Simulation summary

[PBEsol+DMFT] 1T-VTe2 (space group P-3m1, no. 164), (0001)-plane biaxial strain: +1.5%: electronic heat capacity coefficient γ = 17.268 mJ/(mol K²)
[r2SCAN meta-GGA] hafnium nickel arsenide HfNi5As (space group P4/mmm, no. 123): energy above hull = 53 meV/atom, cohesive energy = 5.00 eV/atom, states at Fermi level = 0.54 per eV per atom, unenhanced Sommerfeld coefficient = 8.96 mJ/(mol K²), density = 10.04 g/cm³, formation energy with spin-orbit coupling = -0.356 eV/atom
[r2SCAN meta-GGA] Ni2Pt6Ga (space group P42/mnm): energy above hull = 18 meV/atom, cohesive energy = 5.40 eV/atom, states at Fermi level = 0.68 per eV per atom, unenhanced Sommerfeld coefficient = 14.49 mJ/(mol K²), density = 17.71 g/cm³, formation energy with spin-orbit coupling = -0.249 eV/atom
[r2SCAN+rVV10] skippenite (Bi2TeSe2) (space group R-3m, no. 166): vibrational entropy (50 K) = 49.5 J/(mol K), vibrational entropy (100 K) = 112.0 J/(mol K), vibrational entropy (200 K) = 191.0 J/(mol K), vibrational entropy (298 K) = 239.0 J/(mol K), vibrational entropy (600 K) = 325.5 J/(mol K), vibrational entropy (1000 K) = 389.0 J/(mol K)